Computed values

Ta2VRu (Fm-3m) was studied in DFT (r2SCAN), where its states at the Fermi level per eV per atom of its element (Ta 5d) equals 0.31, its states at the Fermi level per eV per atom of its element (V 3d) equals 0.77 and its states at the Fermi level per eV per atom of its element (Ru 4d) equals 0.20.
Within r2SCAN+rVV10 with HSE06 band edges, As replacing S in Rb2S2 (P-62m) (4h site at (1/3, 2/3, 0.18)) is found to have an emission width at 300 K (hole capture at charge -1) of 0.39 eV.
Within r2SCAN+rVV10, the (010) surface of BaAg2S2 (Pnma) is found to have a surface ionization energy of 4.63 eV.
Within r2SCAN+rVV10, Tl5PS4Cl2 (Amm2) is found to have a volume of 28.4 Å³ per atom.
Within r2SCAN+U, Ag3CuPd3O8 (C2/m) is found to have a volume of 13.7 Å³ per atom.
Within optPBE-vdW, YWN3(010) surface (Ama2) (14.5 Å thick layer) (remark: doubtful: it includes the strain energy of another functional's geometry) is found to have a surface energy of 1.18 J/m².
tetragonal KNbO3 (uniaxial strain ∥ [001]: -4.5%) was studied in hybrid DFT (HSE06), where its lattice constant a equals 3.985 Å, its lattice constant c equals 3.958 Å, its density equals 4.756 g/cm³ and its longest distance from O to its first shell of neighbours equals 1.992 Å. In the lab, unstrained KNbO3 (rhombic, Amm2) shows a density of 4.64 g/cm³. In the lab, unstrained KNbO3 (tetragonal perovskite, P4mm) shows a = 3.997 Å.
Within DFT (r2SCAN), Co6Pd3Se8 (R-3m) is found to have a shear modulus of 23 GPa and a Young's modulus of 62 GPa.
Within HISS+SOC, BeAg2GeO4 (I-4) is found to have a volume of 11.7 Å³ per atom.
Within DFT (r2SCAN), AgPdTe (P4/nmm) is found to have a permittivity at 633 nm (ε1) of 5.5 and a permittivity at 633 nm (ε2) of 2.6.
Within DFT (r2SCAN), a neutral Ag vacancy in AuAgCuIn (P3m1) (supercell size: 36 atoms) (remark: doubtful: the cells may differ in a second way, such as a distortion that only some of them made, so their differences needn't come from the stated change) is found to have a largest shift of a host atom of 0.320 Å.
Within DFT (r2SCAN), Hf4InC2Se (P-6m2) is found to have a volume of 16.7 Å³ per atom.
gamma-CuI (F-43m) was studied in revTPSS, where its energy of formation equals 0.04 eV per atom. Experiment gives it a formation enthalpy of -67.8 kJ/mol, or -0.351 eV/atom (marshite, 298 K).
Within DFT (r2SCAN), Cu6ZnGa (P-6m2) is found to have a nearest neighbours (Cu–Cu) of 2.55 Å, a nearest neighbours (Cu–Ga) of 2.57 Å and a nearest neighbours (Cu–Zn) of 2.57 Å.
Li replacing Mg in ordered Mg0.5Cd0.5SnAs2 (I-4) (growth conditions most conducive to defect formation) was studied in r2SCAN+rVV10 with HSE06 band edges, where its formation energy with Fermi level at valence band top (charge 0) equals 0.95 eV and its formation energy with Fermi level at valence band top (charge -1) equals 0.97 eV.
Within DFT (r2SCAN), RuGe (P6/mmm) (in the FeGe lattice) is found to have a net moment of 0.46 μB per atom.
Within DFT-PBEsol, K3Ag3As2 (R-3m) is found to have a shear modulus (Hill average) of 12.12 GPa, a Young's modulus (Hill average) of 31.59 GPa, an elastic constant C11 of 46.62 GPa, an elastic constant C12 of 13.67 GPa, an elastic constant C13 of 17.63 GPa and an elastic constant C33 of 50.53 GPa.
Within WC, infinite-layer LaNiO2 (remark: doubtful) is found to have a net moment of 0.02 μB per atom.
MnIr4(110) surface (I4/m) (8.5 Å thick layer) was studied in hybrid DFT (HSE06) (remark: not the ground state), where its net moment equals 0.92 μB per atom.
Valence-band holes in BiZnO3 (R3) was studied in r2SCAN + spin-orbit coupling (remark: The undoped crystal's own electrons and holes change the coefficient by 10 μV/K or more up to 10¹⁸ per cm³ at 600 K and up to 10¹⁹ at 900 K, and the second set's often at heavier doping and lower temperature too. Those values, of which some even have their sign reversed, hang on the gap, and on giving electrons and holes the same relaxation time. r2SCAN usually makes a gap too narrow. HSE06 gives these bands a gap of 1.46 eV), where its highest power factor over relaxation time (300 K) equals 18 ×10¹⁰ W/(m K² s), its highest power factor over relaxation time (600 K) equals 29 ×10¹⁰ W/(m K² s) and its highest power factor over relaxation time (900 K) equals 32 ×10¹⁰ W/(m K² s).
Within PET-OMat-S (machine-learned potential), ordered MgSiP1.5As0.5 (C2) is found to have a bulk modulus of 67 GPa.
Within DFT (r2SCAN), NdCo2Al (Pmma) is found to have a density of 6.68 g/cm³ and a states at Fermi level of 0.614 per eV per atom.
Cu2CdSiS4 (Aem2) was studied in PET-OMat-S (machine-learned potential), where its bulk modulus equals 59 GPa.
Within hybrid DFT (HSE06), the (110) surface of TeO2 (Ima2) (ending in O over Te, from the bulk band edges) is found to have a surface electron affinity of 2.98 eV.